{"compound": "ordered Ba0.25Sr0.75O2", "space_group": "Pmm2, No. 25", "system": "+3.38% shear strain between [001] and [100]", "method": "evGW0@r2SCAN", "computed band gap [eV]": 5.36}